## Sn4In3Mg (#123)
r²SCAN results
average volume per atom: 26 Å3/atom

## HfCdCu2Se4 (#121), -0.5% uniaxial strain along [001]
HSE results
average volume per atom: 25 Å3/atom

## Zr2Al5Si (P-4m2)
r²SCAN results
average volume per atom: 17 Å3/atom

## AlGaAu2Se4 (#121)
PBEsol+D3(BJ) results
average volume per atom: 24 Å3/atom